r2SCAN+D3(BJ) predicts that monoclinic InSSb3Se3Te2 in Cm, No. 8 has an E_f of -0.33 eV atom⁻¹.
r2SCAN with HSE06 band edges gives Cl on O's site in Y(SeO3)F in P21/m (site 2e at 0.08 0.25 0.48) a number of unpaired spins in charge state +1 of 0.00, a number of unpaired spins in charge state 0 of 1 and a number of unpaired spins in charge state -1 of 0.00.
r²SCAN gives tetragonal Ge4InLa2Rh3 in P-4m2, No. 115 a bulk modulus K of 120 GPa.
r2SCAN+rVV10 predicts that the Sc(10-10)/1L-ZrSe2 junction (remark: the sheet didn't stay whole) has a rigid work of separation of 2.25 J/m2, an interlayer distance of 1.72 Å, a work function Φ of the contact of 3.70 eV and a change in E_vac after adding the 2D layer of 1.34 eV.
r²SCAN predicts that LaYS3 in Pnma has an EFG V_zz (La) of -8.24 ×10²¹ V/m², an asymmetry parameter of the electric field gradient at La of 0.19, an unsigned quadrupole coupling constant (QCC) of La of 41.0 MHz, a highest zero-field quadrupole resonance frequency of the La nuclei of 8.77 MHz, an EFG V_zz (Y) of 2.91 ×10²¹ V/m² and an asymmetry parameter of the electric field gradient at Y of 0.79.
r2SCAN and r2SCAN+rVV10 predicts that Ba(PF6)2 in P-4m2 (remark: signs depend on the cell's orientation) has a linear electrooptic coefficient r51 (ionic term) of 1.92 pm/V and a linear electrooptic coefficient r13 (ionic term) of 0.87 pm/V.
r2SCAN+U gives the (010) facet of monoclinic Ca2O6ScW in P21/c, No. 14 (top layer O, then O and Ca) a half the trace of the surface stress tensor (tensile positive) of 0.4 N/m.
r²SCAN predicts that the (120) surface of NbFeGe in Amm2 (ending in Nb over Fe and, on the other side, ending in Fe over Nb) has a surface energy averaged over both terminations of 2.14 J/m2 and an average isotropic surface stress (positive = tensile) of 0.0 N/m.
r²SCAN predicts that orthorhombic CoNbZr in Fddd, No. 70 has a ratio of absorption cross-section to particle volume for a small sphere suspended in water at wavelengths of 400 to 700 nm of 12 μm²/μm³ and a ratio of absorption cross-section to particle volume for a small sphere suspended in water at wavelengths of 700 to 1350 nm of 3.5 μm²/μm³.
r²SCAN gives neutral rhodium on the germanium site (RhGe) (site 1 of 3) in tetragonal Ge4La2MgRh3 in P-4m2, No. 115 (30-atom supercell) an electronic density of states near the Fermi level (within about 0.4 eV) of 0.617 states/eV per atom.
r²SCAN predicts that La2Rh4ZnSi3 in P-4m2 has an EFG V_zz (La) of -5.23 ×10²¹ V/m², an asymmetry parameter of the electric field gradient at La of 0.52, an unsigned quadrupole coupling constant (QCC) of La of 26.0 MHz, a highest zero-field quadrupole resonance frequency of the La nuclei of 5.43 MHz, an EFG V_zz (Zn) of 2.19 ×10²¹ V/m² and an asymmetry parameter of the electric field gradient at Zn of 0.00.
r²SCAN predicts that HoPaSi2O8 in I-4m2 (remark: 4f levels left out) has an energy above the ground-state hull of 0.0 meV per atom and a density ρ of 6.58 g/cm³.